{"compound": "KZnInSbAs", "space_group": "Pnma", "method": "HSE06+D3", "total magnetic moment per atom [Bohr magnetons per atom]": 0.00}
{"compound": "dipotassium tritelluride (100) surface", "space_group": "Pnma", "system": "Te termination above K2Te", "method": "r2SCAN+rVV10", "specific surface energy [J/m²]": 0.39}